Calculated properties

CaIn2SnO6 (calcium indium tin oxide) (#146) was studied in LDA, where its unit cell volume (hexagonal axes) equals 385.1 Å³ and its number of formula units Z equals 3. Ti8Bi2Te (titanium bismuth telluride) (#12) was studied in r²SCAN, where its cell volume (Z = 2) equals 413.6 Å³. Ti3TaTl2C2 (titanium tantalum thallium carbide) (#156) was studied in PBEsol, where its cell volume (Z = 1) equals 120.3 Å³. ZrLi2RbCsSe4 (#3) was studied in PBEsol, where its unit cell volume equals 270.3 Å³ and its number of atoms in the cell equals 9. Within SG4, Cd2Hg3Te5 (cadmium mercury telluride) (#160) is found to have a unit-cell volume (hexagonal axes) of 1033 Å³ and a number of formula units Z of 3. the Pd-Ni-Zn compound Pd3NiZn2 (#123) was studied in r²SCAN, where its unit cell volume (6 atoms) equals 81.47 Å³. Within PBEsol, SrZn2Sb2 (P-3m1) is found to have a cell volume (5 atoms) of 132.3 Å³. Within r²SCAN, Ti2NbC3 (titanium niobium carbide) (#164) is found to have a unit-cell volume of 63.12 Å³ and a number of atoms in the cell of 6. Within MACE-MPA-0 (machine-learned potential), Al3GaSe3S2 (Cm) is found to have a volume of the conventional unit cell (Z = 2) of 379.3 Å³ and a volume per atom of 21.07 Å³. cubic K2TeCl6 was studied in PBEsol, where its volume of the unit cell equals 1024 Å³ and its number of atoms in the cell equals 36. Within r2SCAN+rVV10, Al2TeSe2 (#9) is found to have a volume of the unit cell (20 atoms) of 537.2 Å³. Within PET-OMat-S (machine-learned potential), the Ni-Cd-Hg-Pb compound Ni6CdHg2Pb3 (#187) is found to have a unit-cell volume (Z = 1) of 219.2 Å³. Within r2SCAN+D3, spinel Sc2ZnS4 is found to have a volume of the unit cell of 1137 Å³ and a number of formula units Z of 8. α-CO was studied in rVV10 (remark: doubtful: two programs disagree under rVV10), where its unit cell volume equals 159.8 Å³ and its number of atoms in the cell equals 8. Within PET-OMat-S (machine-learned potential), TiMoN (titanium molybdenum nitride) (#74) is found to have a unit-cell volume (Z = 4) of 145.7 Å³. Within PBEsol, CPb2O6 (#5) is found to have a cell volume of 209.7 Å³, a number of formula units Z of 2 and a volume per atom of 11.65 Å³.